Compound, Symmetry, Case, Functional, Remark, Energy cost of swapping two nearby atoms [eV]
Y5Si3, P63/mcm, "(Si_Y + Y_Si) defect complex, charge: 0", r2SCAN, -, 5.79
Y10IrAl3, P63/mmc, "(Al_Y + Y_Al) defect complex, charge: 0", r2SCAN, -, 0.76
TaIr, Pmma, "(Ir_Ta + Ta_Ir) defect complex, charge: 0", r2SCAN, -, 1.31
Ca3Ga2N4, C2/c, "(Ca_Ga + Ga_Ca) defect complex, charge: 0", r2SCAN, -, 3.34
scandium sesquitelluride (Sc2Te3), Fddd, "(Sc_Te + Te_Sc) defect complex, charge: 0", r²SCAN+rVV10, "ends as another defect, in which an exchanged atom lies far from the site that it was given", 6.37
δ′-Ti2N, I41/amd, "N and Ti on each other's sites, charge: 0", r2SCAN, "ends as another defect, in which an exchanged atom lies far from the site that it was given", 8.75
As2Te2S, R-3m, "(As_Te + Te_As) defect complex, charge: 0", r²SCAN+rVV10, -, 0.52
LaPt5, P6/mmm, "(La_Pt + Pt_La) defect complex, charge: 0", r2SCAN, -, 5.40
La2CuMnSe5, Cmc21, "(Cu_Mn + Mn_Cu) defect complex, charge: 0", r2SCAN, -, 0.37
ordered Ga0.5Al0.5N, Pmc21, "(Al_Ga + Ga_Al) defect complex, charge: 0", r2SCAN, -, 0.02
CuHg2AlS4, I-4, "(Cu_Hg + Hg_Cu) defect complex, charge: 0", r2SCAN, -, 0.31
CaCuSn, Imm2, "(Cu_Sn + Sn_Cu) defect complex, charge: 0", r2SCAN, -, 1.18
Ti3Al, P63/mmc, "Al and Ti on each other's sites, charge: 0", r2SCAN, -, 0.96
PdBi, P63/mmc, "Bi and Pd on each other's sites, charge: 0", r2SCAN, -, 2.69
YbOs2Si2, I4/mmm, "Os and Si on each other's sites, charge: 0", r2SCAN, -, 2.49
Sc5Bi3, Pnma, "(Bi_Sc + Sc_Bi) defect complex, charge: 0", r2SCAN, -, 3.03
ZB indium monophosphide, -, "(In_P + P_In) defect complex, charge: 0", r²SCAN+rVV10, -, 3.35
chalcopyrite zinc silicon diphosphide, -, "(Si_Zn + Zn_Si) defect complex, charge: 0", r2SCAN, -, 1.35
Ag4P2S7, C2/c, "P and S on each other's sites, charge: 0", r2SCAN, -, 3.48
Y5PdAl4, P4/mmm, "(Al_Pd + Pd_Al) defect complex, charge: 0", r2SCAN, -, 0.31
Co2FeAl, Fm-3m, "(Al_Fe + Fe_Al) defect complex, charge: 0", r2SCAN, -, 0.34